DFT results

Calculations on orthorhombic RhCu14Zn (space group Amm2, orthorhombic) with r2SCAN yield a V/N of 11.7 A^3/atom.

Calculations on monoclinic Sr3In2Sn4 (space group C2/m, monoclinic) with r2SCAN yield a number of 5s electrons per indium atom in filled states of 1.2, a centroid of the occupied In 5s PDOS (E_F = 0) of -5.96 eV, a number of 5p electrons per indium atom in filled states of 2.1, a centroid of the occupied In 5p PDOS (E_F = 0) of -3.46 eV, a number of 5s electrons per tin atom in filled states of 1.5 and a centroid of the occupied Sn 5s PDOS (E_F = 0) of -7.40 eV.

With r2SCAN+rVV10, we obtain for tetragonal Cs2SbBr5 (space group I4mm, tetragonal) a number of 5p electrons per cesium atom in filled states of 6.0, a normalized first moment of the occupied Cs 5p projected density of states about the VBM of -7.08 eV, a number of 5s electrons per antimony atom in filled states of 1.9, a normalized first moment of the occupied Sb 5s projected density of states about the VBM of -7.66 eV, a number of 5p electrons per antimony atom in filled states of 2.3 and a number of 4p electrons per bromine atom in filled states of 5.5.

With r2SCAN, we obtain for tetragonal SrLaON (space group P4/mmm, tetragonal) an n-type DOS effective mass of 0.51 m_0, a conduction-band effective DOS at 300 K of 9.1e+18 per cm³, an energy distance from the lowest conduction band to the next of 2.38 eV, a m_h* of 0.65 m_0, a hole DOS mass m_dh of 1.4 m_0 and a N_V (300 K) of 4.4e+19 per cm³.

With r2SCAN+rVV10, we obtain for orthorhombic SrAl2Te2Se2 (space group Cccm, orthorhombic) (for T = 300 K) a median phonon mean free path for heat conduction of 9.9 nm, a median group velocity of heat-carrying phonons of 1.8 km s⁻¹ and a median phonon lifetime (heat-carrying modes) of 5.7 ps.

With r2SCAN, we obtain for triclinic Bi14WO24 (space group P1, triclinic) an average Bader charge of Bi of 1.92 e, an average Bader charge of W of 2.86 e and an average Bader charge of O of -1.24 e.

With LDA, we obtain for cubic MnNiSn (space group F-43m, cubic) a net spin moment of 1.15 μB/atom.

Calculations on LaYO3 (space group Ibca) with r2SCAN yield a maximum phonon frequency of 589 cm⁻¹, a frequency of the highest longitudinal optical (LO) mode at the Γ point of 589 cm⁻¹, an average phonon frequency ⟨ω⟩ of 283 cm⁻¹, a Debye temperature θ_D from the average phonon frequency of 543 K, a maximum phonon gap of 33 cm⁻¹ and a zero-point energy of 52.7 meV per atom.

With HSE06, we obtain for a Mg substitutional on Al complexed with a La vacancy in rhombohedral LaAlO3 (remark: the host may rearrange around Mg_Al–v_La(0)) a binding energy E_b (Mg_Al⁰ + V_La⁰ -> (Mg_Al–V_La)⁰, isolated defects minus complex) of 1.42 eV.

Calculations on monoclinic La2AgP2O (space group C2/m, monoclinic) with r2SCAN yield a one-dimensional rms displacement of La atoms at 298 K of 0.082 Å, a one-dimensional rms displacement of Ag atoms at 298 K of 0.105 Å, a one-dimensional rms displacement of P atoms at 298 K of 0.095 Å and a one-dimensional rms displacement of O atoms at 298 K of 0.090 Å.

Calculations on tetragonal Cd4BeTe5 (space group I-4, tetragonal) with AMSET without the carriers' screening of phonons (r2SCAN's bands fitted to HSE06's, with spin-orbit coupling) yield an AMSET-calculated hole mobility μ_h at 600 K of 27 cm²/(V s), a p-type PF_max (AMSET, 600 K) of 12.3 μW/(cm K²), a p-type Seebeck coefficient S (10¹⁹ cm⁻³, 600 K, AMSET) of 373 μV/K, a peak p-type ZT at 600 K with an assumed lattice thermal conductivity of 0.51, a μ_h (AMSET, 600 K, second-best axis) of 27 cm²/(V s) and a polar optical phonon scattering rate of holes in the pure crystal at 600 K of 111.6 per ps.

Calculations on monoclinic Cd2MnI5Cl (space group Cm, monoclinic) (under uniaxial strain of +3% in the [100] direction) with LDA+U yield a net spin moment of 0.56 μB/atom.

With PET-OMat-S (machine-learned potential), we obtain for orthorhombic Nb2TiN3 (space group Immm, orthorhombic) (-3% (100) biaxial strain) a ΔE vs. the undeformed cell of 30.05 meV per atom and a direction-averaged in-plane stress σ_ip (positive for tension) of -15.52 GPa.

Calculations on monoclinic Ca2ScPuO6 (space group P21/c, monoclinic) with r2SCAN+U yield a magnetic moment at the Pu site of 2.75 μB.

Calculations on Ca4SbNTe (space group Cmcm) with r2SCAN+rVV10 yield a vibrational free energy F_vib at T = 50 K of 34 meV per atom, a vibrational free energy F_vib at T = 100 K of 30 meV per atom, a vibrational free energy F_vib at T = 200 K of 12 meV per atom, a vibrational free energy F_vib at T = 298 K of -17 meV per atom, a vibrational free energy F_vib at T = 600 K of -149 meV per atom and a vibrational free energy F_vib at T = 1000 K of -382 meV per atom.

Calculations on Ag2RhF6 (space group P42/mnm) with r2SCAN yield a partial DOS of Ag 4d states at E_F per eV and Ag atom of 0.85, a partial DOS of Rh 4d states at E_F per eV and Rh atom of 2.49 and a partial DOS of F 2p states at E_F per eV and F atom of 0.27.